Simulation summary

We ran vdW-DF2 on Sc4Co2PdZn in #166 (ferromagnetic configuration) and found that its total magnetic moment per atom is 0.05 μB/atom. We ran PBEsol+U on In2MnZnF6 in #225 (-2% [110] uniaxial strain) and found that its total magnetic moment per atom is 0.50 μB/atom. When Ba2MgPtO6 in Fm-3m is calculated with DFT (r2SCAN), the total magnetic moment per atom is 0.20 μB/atom. We ran DFT-PBEsol on tetragonal Heusler Rh2FeSn and found that its total magnetic moment per atom is 0.95 μB/atom. Experiment gives it a saturation moment per atom of 0.925 μB (tetragonally distorted Heusler, 4.2 K). When Ti5TaIn4 in P4/mmm is calculated with DFT (r2SCAN), the total magnetic moment per atom is 0.00 μB/atom. When K6Tl3Cl14 in #143 is calculated with r2SCAN+rVV10, the total magnetic moment per atom is 0.00 μB/atom. We ran DFT-PBEsol on Mg2VTaN4 in #10 (at the lattice parameters of Mg2TiTaN4) and found that its total magnetic moment per atom is 0.17 μB/atom. When Zr2FeIr in #123 is calculated with DFT (r2SCAN), the total magnetic moment per atom is 0.24 μB/atom. We ran r2SCAN+rVV10 on Ba5Fe4S11 in #31 and found that its total magnetic moment per atom is 0.00 μB/atom. We ran DFT (r2SCAN) on FeRhIrZn in F-43m and found that its total magnetic moment per atom is 1.07 μB/atom. When Zn8TiSn15O40 in #8 is calculated with r2SCANh, the total magnetic moment per atom is 0.00 μB/atom. When Ba3GeO in #176 is calculated with HSEsol, the total magnetic moment per atom is 0.00 μB/atom. We ran r2SCAN+U+rVV10 on C12H16I3KMnO15 in P1 and found that its total magnetic moment per atom is 0.10 μB/atom. When C15H9BrMnN3O3 in #2 is calculated with r2SCAN+rVV10, the total magnetic moment per atom is 0.00 μB/atom. We ran r2SCAN+rVV10 on BaTl3 in #194 and found that its total magnetic moment per atom is 0.00 μB/atom. When Sc2In2N in #166 is calculated with r2SCAN+rVV10, the total magnetic moment per atom is 0.00 μB/atom.